{"compound": "rhombohedral LaPuBr6", "space_group": "#148", "method": "r²SCAN+rVV10", "volume of the conventional unit cell (hexagonal axes, 24 atoms) [Å³]": 848.4}
{"compound": "cubic In3GaN4", "space_group": "#215", "method": "DFT-r2SCAN", "volume of the conventional unit cell [Å³]": 116.0, "number of formula units Z": 1}
{"compound": "ScAgSe2", "space_group": "P-421m", "method": "DFT (LDA)", "volume of the conventional unit cell (Z = 2) [Å³]": 161.7}
{"compound": "orthorhombic SrBi2NiSe5", "space_group": "#62", "method": "DFT-r2SCAN", "volume of the conventional unit cell (36 atoms) [Å³]": 950.0}
{"compound": "half-Heusler NbCoSb", "space_group": "#216", "method": "PET-OMAD-S (machine-learned potential)", "volume of the conventional unit cell (Z = 4) [Å³]": 205.6}
{"compound": "rhombohedral GaAlIn2O6", "space_group": "#146", "method": "SevenNet-l3i5 (machine-learned potential)", "volume of the conventional unit cell (hexagonal axes, 30 atoms) [Å³]": 330.9}
{"compound": "trigonal RhCo", "space_group": "#156", "method": "DFT-PBEsol", "volume of the conventional unit cell (16 atoms) [Å³]": 195.5}
{"compound": "orthorhombic Pd4Pt2Ge3", "space_group": "#38", "method": "r²SCAN+SOC", "volume of the conventional unit cell [Å³]": 274.2, "number of atoms in the cell": 18, "volume per atom [Å³]": 15.23}